Computed values

La2 Pu1 Te6 Tl3 (C2/m) | r2SCAN+rVV10 | atomic volume 36.7 A^3/atom
ordered Ga$_{0.2}$Al$_{0.8}$Sb (I-4m2) | MACE-MPA-0 (machine-learned potential) | atomic volume 29.9 A^3/atom